{"formula": "TaNO", "sg": "C2/m", "xc": "DFT-r2SCAN", "lowest Γ-point phonon frequency excluding acoustic modes (imaginary reported as negative) [1/cm]": 71.72, "⟨ε_∞⟩": 6.715, "static refractive index n(0) averaged over directions": 2.591}
{"formula": "Pt8B3C", "sg": "P422, #89", "case": "at the lattice parameters of Fe8B3C", "xc": "DFT-PBEsol", "lowest Γ-point phonon frequency excluding acoustic modes (imaginary reported as negative) [1/cm]": -157.2}